{"formula": "ordered Ba0.75Sr0.2Ca0.05", "sg": "P4/mmm", "xc": "r2SCAN", "field gradient's asymmetry (Ca)": 0.00}
{"formula": "K3HgNi2F9", "sg": "P-3m1", "xc": "r2SCAN+U", "field gradient's asymmetry (Ni)": 0.00}